Calculated properties

| Compound | Symmetry | Method | Result |
|---|---|---|---|
| tetragonal Ca$_2$CuO$_2$Br$_2$ | I4/mmm, tetragonal | r²SCAN+U+rVV10 | volume of the unit cell 254.4 Å³; number of formula units Z 2; volume per atom 18.17 Å³ |
| KAuH2O2 | Pm | PBEsol | volume of the unit cell (Z = 1) 76.92 Å³ |
| rhombohedral Sn$_3$CuPd$_2$ | R$\bar{3}$c, rhombohedral | WC | volume of the unit cell (hexagonal axes) 708.6 Å³; number of formula units Z 6 |
| cotunnite HfO2 | Pnma | r²SCAN | volume of the unit cell (12 atoms) 118.9 Å³ |
| trigonal In$_6$W$_2$TeO$_{18}$ | P321, trigonal | r²SCAN | volume of the unit cell (27 atoms) 332.6 Å³ |
| tetragonal TaCo$_2$Ag | P4/mmm, tetragonal | PET-OMat-S (machine-learned potential) | volume of the unit cell (Z = 1) 54.63 Å³ |
| cubic ordered Hf$_{0.25}$Ti$_{0.75}$Se$_2$ | P$\bar{4}$3m, cubic | GFN1-xTB (tight binding) | volume of the unit cell 245.1 Å³; number of atoms in the cell 12 |
| monoclinic CdZn$_2$HgSe$_3$Te | Cm, monoclinic | HSE06 | volume of the unit cell 440.9 Å³; number of formula units Z 2 |
| tetragonal ordered Al$_{0.5}$Ga$_{0.5}$P | P$\bar{4}$m2, tetragonal | CHGNet 0.3.0 (machine-learned potential) | volume of the unit cell 83.61 Å³; number of atoms in the cell 4 |
| rhombohedral ErNiAl$_4$Ge$_2$ | R$\bar{3}$m, rhombohedral | LDA | volume of the unit cell (hexagonal axes) 419.5 Å³; number of formula units Z 3 |
| tetragonal LiO | P4$_2$/mnm, tetragonal | PBEsol | volume of the unit cell (8 atoms) 77.30 Å³; volume per atom 9.663 Å³ |
| trigonal V$_2$C | P$\bar{3}$m1, trigonal | r²SCAN | volume of the unit cell (3 atoms) 32.46 Å³ |